When MgPd7Au4 (P-1) (gap: HSE06, wavelength: 193, period: 100, width: 30, height: 150) is calculated with Meep, on PBEsol, the polarization extinction ratio (PER) of the wire grid at 193 nm is 14.8 dB and the wire-grid polarizer transmittance at 193 nm is 25 %.
When YBiTe (P4/nmm) is calculated with Meep, on r2SCAN+rVV10, the polarization extinction ratio (PER) of the wire grid at 193 nm is 15.0 dB and the wire-grid polarizer transmittance at 193 nm is 29 %.
We ran Meep, on r2SCAN on ScTi3N4 (R-3m) and found that its polarization extinction ratio (PER) of the wire grid at 193 nm is 29.1 dB and its wire-grid polarizer transmittance at 193 nm is 27 %.
When SrZn2Ga2N4 (P4/m) is calculated with Meep, on r2SCAN with the gap of HSE06, the polarization extinction ratio (PER) of the wire grid at 193 nm is 37.0 dB and the wire-grid polarizer transmittance at 193 nm is 22 %.
When Ba16Ga8TaNb7O48 (Fm-3m) (gap: HSE06, wavelength: 193, period: 100, width: 28, height: 150) is calculated with Meep, on r2SCAN with the gap of HSE06, the polarization extinction ratio (PER) of the wire grid at 193 nm is 47.7 dB and the wire-grid polarizer transmittance at 193 nm is 33 %.
We ran Meep, on r2SCAN with the gap of G0W0@r2SCAN on SrBi2O4 (R-3m) (gap: G0W0, wavelength: 193, period: 100, width: 30, height: 150) and found that its polarization extinction ratio (PER) of the wire grid at 193 nm is 34.4 dB and its wire-grid polarizer transmittance at 193 nm is 29 %.
We ran Meep, on r2SCAN with the gap of HSE06 on zincblende CdS (F-43m) and found that its polarization extinction ratio (PER) of the wire grid at 193 nm is 37.2 dB and its wire-grid polarizer transmittance at 193 nm is 19 %.
When Sr6In2N (Fm-3m) is calculated with Meep, on r2SCAN, the polarization extinction ratio (PER) of the wire grid at 193 nm is 1.7 dB and the wire-grid polarizer transmittance at 193 nm is 14 %.